SrMg2Zn2Ga2 [R-3m] by r2SCAN+SOC (remark: doubtful: it includes the strain energy of another functional's geometry) => ΔEf -0.3 eV per atom
BaCeN2 [R-3m] by r2SCAN meta-GGA => ΔEf -1.2 eV per atom
Sn4TeS7 [P3m1] by r2SCAN+D3(BJ) => ΔEf -0.5 eV per atom
NiAg8In5 [Amm2] by WC (remark: doubtful: it includes the strain energy of another functional's geometry) => ΔEf 0.0 eV per atom
CrPt [Pmma] by RPA@r2SCAN (remark: not the ground state; doubtful) => ΔEf -0.3 eV per atom
Al2Te2S3 [C2/m] by rev-vdW-DF2 => ΔEf -0.6 eV per atom
AgS3Br [P-1] by r2SCAN+rVV10 => ΔEf -0.1 eV per atom
β-Ag2Te [P21/c] by r2SCAN meta-GGA => ΔEf -0.1 eV per atom [lab value: formation enthalpy = -37.2 kJ/mol (298 K)]